DFT results

Compound; Space group; Method; Result
A15 Nb3Sn; Pm-3n; r2SCAN; "cell volume V 149.1 Å³; number of formula units Z 2"
niobium; -; PBE; "cell volume V 36.42 Å³; number of atoms in the cell 2"
AgPbTeF; P4/nmm; r2SCAN; cell volume V (8 atoms) 181.1 Å³
Ti2CuSn; P4/mmm; r2SCAN; cell volume V (Z = 1) 66.72 Å³